Computed values

Ta(110)–KBr(110) interface by r2SCAN+rVV10 (remark: this method failed a lab check: a work of adhesion's change between two substrates) → work of separation 0.56 J/m², work of adhesion (at most twice the metal's surface energy) 0.56 J/m², contact angle 143 degrees
tetragonal Hf3Si2(100)/hexagonal CrSb(0001) interface by r2SCAN+rVV10 → work of separation 3.18 J/m², shortest distance across 2.46 Å, contact potential 0.03 eV
P63mc CdS(10-10) on Pnma SrH2(100) by r2SCAN+rVV10 → work of separation 1.00 J/m², shortest distance across 1.85 Å, interface dipole 0.85 eV
CuPd(110)–baddeleyite-type HfO2(001) interface by r2SCAN+rVV10 (remark: this method failed a lab check: a work of adhesion's change between two substrates) → work of separation 1.44 J/m², work of adhesion (at most twice the metal's surface energy) 1.44 J/m², contact angle 105 degrees
tetragonal Pa(101)/cubic Cu(100) interface, lattice match 4 by r2SCAN+rVV10 → work of separation 3.26 J/m², shortest distance across 2.79 Å, contact potential -1.11 eV
TaN(11-20) [P-6m2]/tetragonal Nb3Si(110) interface by r2SCAN+rVV10 → work of separation 4.45 J/m², shortest distance across 2.29 Å, contact potential 0.321 eV
orthorhombic GeS(100)/cubic ZnTe(110) interface by r2SCAN+rVV10 → work of separation 0.254 J/m², shortest distance across 3.50 Å, interface dipole 0.0896 eV
CuZn(110)–La2SiO5(−101) interface by r2SCAN+rVV10 (remark: this method failed a lab check: a work of adhesion's change between two substrates) → work of separation 0.91 J/m², work of adhesion (at most twice the metal's surface energy) 0.91 J/m², contact angle 116 degrees
Cu(111)–RuSi(110) interface by r2SCAN+rVV10 → work of separation 3.20 J/m², work of adhesion (at most twice the metal's surface energy) 3.20 J/m², contact angle 44 degrees, spacing 2.14 Å
cubic LaAlO3(100)/monoclinic BiVO4(010) interface by r2SCAN+rVV10 → work of separation 1.66 J/m², shortest distance across 2.10 Å, interface dipole -1.42 eV
hexagonal NbSe2(0001)/cubic Pt(111) interface by r2SCAN+rVV10 → work of separation 1.57 J/m², shortest distance across 2.39 Å, contact potential -0.0363 eV
rhombohedral InSe(0001)/trigonal MgBr2(0001) interface by r2SCAN+rVV10 → work of separation 0.22 J/m², shortest distance across 3.89 Å, interface dipole 0.09 eV
P63/mmc Mg(0001) on Im-3m W(110) by r2SCAN+rVV10 → work of separation 2.71 J/m², shortest distance across 2.73 Å, contact potential -1.14 eV
monoclinic MoO2(10-1)/rhombohedral LaAlO3(0001) interface by r2SCAN+rVV10 (remark: this method failed a lab check: work of separation) → work of separation 2.67 J/m²
P4mm PbTiO3(100) on F-43m ZnS(110) by r2SCAN+rVV10 → work of separation 0.68 J/m², shortest distance across 2.04 Å, interface dipole -0.74 eV
trigonal CaZn2As2(10-11)/tetragonal Ca2ZnN2(110) interface by r2SCAN+rVV10 → work of separation 0.862 J/m², shortest distance across 2.06 Å, interface dipole 0.798 eV